[DFT-r2SCAN] B-Ta2O5 [C2/c]: orientation-averaged linear CTE (1000 K) = 4.7 10⁻⁶/K, orientation-averaged linear CTE (1300 K) = 4.8 10⁻⁶/K
[DFT-r2SCAN] orthorhombic MnCoGe: orientation-averaged linear CTE (100 K) = 7.3 10⁻⁶/K, orientation-averaged linear CTE (200 K) = 11.2 10⁻⁶/K, orientation-averaged linear CTE (300 K) = 12.4 10⁻⁶/K, orientation-averaged linear CTE (400 K) = 13.0 10⁻⁶/K, orientation-averaged linear CTE (500 K) = 13.3 10⁻⁶/K, orientation-averaged linear CTE (700 K) = 13.7 10⁻⁶/K
[DFT-r2SCAN] trirutile-type MgTa₂O₆: orientation-averaged linear CTE (1000 K) = 8.7 10⁻⁶/K, orientation-averaged linear CTE (1300 K) = 8.8 10⁻⁶/K
[DFT-r2SCAN] Gd2ZrO5 [Cmcm]: orientation-averaged linear CTE (100 K) = 1.0 10⁻⁶/K, orientation-averaged linear CTE (200 K) = 3.1 10⁻⁶/K, orientation-averaged linear CTE (300 K) = 4.3 10⁻⁶/K, orientation-averaged linear CTE (400 K) = 4.9 10⁻⁶/K, orientation-averaged linear CTE (500 K) = 5.2 10⁻⁶/K, orientation-averaged linear CTE (700 K) = 5.5 10⁻⁶/K
[r²SCAN+rVV10] β-FeSe [P4/nmm, tetragonal]: orientation-averaged linear CTE (100 K) = 10.6 10⁻⁶/K, orientation-averaged linear CTE (200 K) = 13.6 10⁻⁶/K, orientation-averaged linear CTE (300 K) = 14.5 10⁻⁶/K, orientation-averaged linear CTE (400 K) = 14.8 10⁻⁶/K, orientation-averaged linear CTE (500 K) = 15.0 10⁻⁶/K, orientation-averaged linear CTE (700 K) = 15.1 10⁻⁶/K
[DFT-r2SCAN] TiN: orientation-averaged linear CTE (100 K) = 2.2 10⁻⁶/K, orientation-averaged linear CTE (200 K) = 5.3 10⁻⁶/K, orientation-averaged linear CTE (300 K) = 7.0 10⁻⁶/K, orientation-averaged linear CTE (400 K) = 7.9 10⁻⁶/K, orientation-averaged linear CTE (500 K) = 8.4 10⁻⁶/K, orientation-averaged linear CTE (700 K) = 8.9 10⁻⁶/K; vs observed: linear thermal expansion coefficient 9.2 10⁻⁶/K (cubic)
[DFT-r2SCAN] alpha-Mg₂SiO₄: orientation-averaged linear CTE (100 K) = 2.8 10⁻⁶/K, orientation-averaged linear CTE (200 K) = 7.1 10⁻⁶/K, orientation-averaged linear CTE (300 K) = 9.3 10⁻⁶/K, orientation-averaged linear CTE (400 K) = 10.4 10⁻⁶/K, orientation-averaged linear CTE (500 K) = 11.0 10⁻⁶/K, orientation-averaged linear CTE (700 K) = 11.6 10⁻⁶/K; vs observed: linear thermal expansion coefficient 9.8 10⁻⁶/K (forsterite, ceramic)
[DFT-r2SCAN] rutile GeO₂: orientation-averaged linear CTE (100 K) = 1.4 10⁻⁶/K, orientation-averaged linear CTE (200 K) = 3.8 10⁻⁶/K, orientation-averaged linear CTE (300 K) = 5.3 10⁻⁶/K, orientation-averaged linear CTE (400 K) = 6.2 10⁻⁶/K, orientation-averaged linear CTE (500 K) = 6.8 10⁻⁶/K, orientation-averaged linear CTE (700 K) = 7.3 10⁻⁶/K; vs observed: linear thermal expansion coefficient 4.51 10⁻⁶/K (tetragonal, 300 K, directional average)
[DFT-r2SCAN] rock-salt YN: orientation-averaged linear CTE (1000 K) = 9.7 10⁻⁶/K, orientation-averaged linear CTE (1300 K) = 9.8 10⁻⁶/K
[r²SCAN+rVV10] Cd₅TeS₄ [I4̄m2, tetragonal]: orientation-averaged linear CTE (100 K) = -0.8 10⁻⁶/K, orientation-averaged linear CTE (200 K) = 2.1 10⁻⁶/K, orientation-averaged linear CTE (300 K) = 3.0 10⁻⁶/K, orientation-averaged linear CTE (400 K) = 3.3 10⁻⁶/K, orientation-averaged linear CTE (500 K) = 3.5 10⁻⁶/K, orientation-averaged linear CTE (700 K) = 3.6 10⁻⁶/K
[DFT-r2SCAN] Ni3P [I-4]: orientation-averaged linear CTE (1000 K) = 13.2 10⁻⁶/K, orientation-averaged linear CTE (1300 K) = 13.4 10⁻⁶/K
[r²SCAN+rVV10] wurtzite MgSe: orientation-averaged linear CTE (100 K) = 0.6 10⁻⁶/K, orientation-averaged linear CTE (200 K) = 4.2 10⁻⁶/K, orientation-averaged linear CTE (300 K) = 5.3 10⁻⁶/K, orientation-averaged linear CTE (400 K) = 5.8 10⁻⁶/K, orientation-averaged linear CTE (500 K) = 6.1 10⁻⁶/K, orientation-averaged linear CTE (700 K) = 6.3 10⁻⁶/K
[DFT-r2SCAN] B₄C [Cm, monoclinic]: orientation-averaged linear CTE (1300 K) = 6.3 10⁻⁶/K
[r²SCAN+U] Ni₃TeO₆ [R3, rhombohedral]: orientation-averaged linear CTE (100 K) = 2.7 10⁻⁶/K, orientation-averaged linear CTE (200 K) = 5.8 10⁻⁶/K, orientation-averaged linear CTE (300 K) = 7.5 10⁻⁶/K, orientation-averaged linear CTE (400 K) = 8.4 10⁻⁶/K, orientation-averaged linear CTE (500 K) = 8.9 10⁻⁶/K, orientation-averaged linear CTE (700 K) = 9.3 10⁻⁶/K
[DFT-r2SCAN] Ni₃Ga₇ [Im3̄m, cubic]: orientation-averaged linear CTE (1000 K) = 14.2 10⁻⁶/K, orientation-averaged linear CTE (1300 K) = 14.3 10⁻⁶/K
[DFT-r2SCAN] Ta₂N [P3̄1m, trigonal]: orientation-averaged linear CTE (100 K) = 2.8 10⁻⁶/K, orientation-averaged linear CTE (200 K) = 4.2 10⁻⁶/K, orientation-averaged linear CTE (300 K) = 5.1 10⁻⁶/K, orientation-averaged linear CTE (400 K) = 5.5 10⁻⁶/K, orientation-averaged linear CTE (500 K) = 5.8 10⁻⁶/K, orientation-averaged linear CTE (700 K) = 6.0 10⁻⁶/K; vs observed: Ta2N (P63/mmc): linear thermal expansion coefficient 5.2 10⁻⁶/K (293 to 1273 K, bulk material)
[DFT-r2SCAN] LiNbO3-type ZnSnO₃ [R3c, rhombohedral]: orientation-averaged linear CTE (100 K) = 3.2 10⁻⁶/K, orientation-averaged linear CTE (200 K) = 5.8 10⁻⁶/K, orientation-averaged linear CTE (300 K) = 7.3 10⁻⁶/K, orientation-averaged linear CTE (400 K) = 8.1 10⁻⁶/K, orientation-averaged linear CTE (500 K) = 8.5 10⁻⁶/K, orientation-averaged linear CTE (700 K) = 8.9 10⁻⁶/K
[DFT-r2SCAN] Sc₅Ge₃ [P6₃/mcm, hexagonal]: orientation-averaged linear CTE (100 K) = 6.6 10⁻⁶/K, orientation-averaged linear CTE (200 K) = 9.8 10⁻⁶/K, orientation-averaged linear CTE (300 K) = 10.7 10⁻⁶/K, orientation-averaged linear CTE (400 K) = 11.1 10⁻⁶/K, orientation-averaged linear CTE (500 K) = 11.3 10⁻⁶/K, orientation-averaged linear CTE (700 K) = 11.6 10⁻⁶/K
[DFT-r2SCAN] Mn₅B₃ [I4/mcm, tetragonal]: orientation-averaged linear CTE (100 K) = 3.6 10⁻⁶/K, orientation-averaged linear CTE (200 K) = 7.9 10⁻⁶/K, orientation-averaged linear CTE (300 K) = 10.1 10⁻⁶/K, orientation-averaged linear CTE (400 K) = 11.1 10⁻⁶/K, orientation-averaged linear CTE (500 K) = 11.8 10⁻⁶/K, orientation-averaged linear CTE (700 K) = 12.4 10⁻⁶/K
[DFT-r2SCAN] Mn2Al3 [P4132]: orientation-averaged linear CTE (100 K) = 8.4 10⁻⁶/K, orientation-averaged linear CTE (200 K) = 14.8 10⁻⁶/K, orientation-averaged linear CTE (300 K) = 16.9 10⁻⁶/K, orientation-averaged linear CTE (400 K) = 17.8 10⁻⁶/K, orientation-averaged linear CTE (500 K) = 18.2 10⁻⁶/K, orientation-averaged linear CTE (700 K) = 18.6 10⁻⁶/K